Calculated properties

TM gives tetragonal LaRuGeN (P4/nmm) an average volume per atom of 17 Å3/atom.
r2SCAN gives rhombohedral Al6N5As (R3) (-0.5% isotropic strain within the (0001) plane) an average volume per atom of 12 Å3/atom.
SevenNet-l3i5 (machine-learned potential) gives orthorhombic Ti2Ag (Fmmm) an average volume per atom of 17 Å3/atom.
r2SCAN gives tetragonal Li2HgS2 (I4/mmm) an average volume per atom of 21 Å3/atom.